Calculated properties

We ran full matrix elements in PBEsol, on HSE06's bands on ErAl3(BO3)4 (R32) and found that its electron mobility calculated with full electron–phonon matrix elements is 4 cm² V⁻¹ s⁻¹ and its hole mobility μ_h (full matrix elements) is 0.0 cm² V⁻¹ s⁻¹.